Q: What does DD-RSH-CAM with spin-orbit coupling give for Ga6S7 (P3m1, #156)?
A: The computed minimum direct energy gap less the fundamental gap with the dielectric-dependent range-separated hybrid DD-RSH-CAM is 0.11 eV.